DFT results

We ran r2SCAN meta-GGA on the strontium magnesium gallium nitride SrMg2Ga2N4 (Cm) and found that its largest longitudinal e is 0.65 C/m², its largest longitudinal d is 5.2 pC/N, its largest shear d is 10.8 pC/N, its size of hydrostatic d is 1.3 pC/N, its largest longitudinal g is 36.7 mV m/N and its largest thickness coupling k2 is 1.5 %.
We ran r2SCAN meta-GGA on erbium oxyselenide (P-3m1) (at 300 K) and found that its lattice thermal conductivity within one 100 nm grain (a) is 11 W/(m K), its lattice thermal conductivity within one 100 nm grain (b) is 11 W/(m K) and its lattice thermal conductivity within one 100 nm grain (c) is 6.2 W/(m K).
When intermetallic NbMoRuPt (Pmmm) is calculated with HSE06 hybrid DFT (remark: doubtful: it includes the strain energy of another functional's geometry), the formation energy is -0.39 eV per atom.
When intermetallic YGa2Bi (P4/mmm) is calculated with r2SCAN meta-GGA, the states at the Fermi level per eV per atom of its element (Y 4d) is 0.32, the states at the Fermi level per eV per atom of its element (Ga 4s) is 0.060, the states at the Fermi level per eV per atom of its element (Ga 4p) is 0.20, the states at the Fermi level per eV per atom of its element (Bi 6s) is 0.033 and the states at the Fermi level per eV per atom of its element (Bi 6p) is 0.18.